DFT results

Compound & Symmetry & Case & Functional & Remark & Result \\
\hline
CuAu-ordered CuInS2 & P-4m2 & Sn on In's site & r2SCAN with HSE06 band edges & - & number of unpaired electrons (q = +1) 0.00; number of unpaired electrons (q = 0) 1 \\
Zn$_2$HgMgSe$_4$ & I-42m & Mn$_\text{Mg}$ & r2SCAN+rVV10 with HSE06 band edges & - & number of unpaired electrons (q = +1) 4; number of unpaired electrons (q = 0) 5 \\
tetragonal hafnium dioxide & - & Hf$_\text{i}$ & r2SCAN with HSE06 band edges & further charges may be stable & number of unpaired electrons (q = +4) 0.00; number of unpaired electrons (q = +3) 1; number of unpaired electrons (q = +2) 0.00; number of unpaired electrons (q = +1) 1; number of unpaired electrons (q = 0) 0.00 \\
LaV$_2$O$_9$I & Pbcm & F$_\text{O}$, Wyck. 4d, x/a = 0.48, y/b = 1.0, z/c = 0.25 & r2SCAN with HSE06 band edges & - & number of unpaired electrons (q = +1) 0.00; number of unpaired electrons (q = 0) 1; number of unpaired electrons (q = -1) 0.00 \\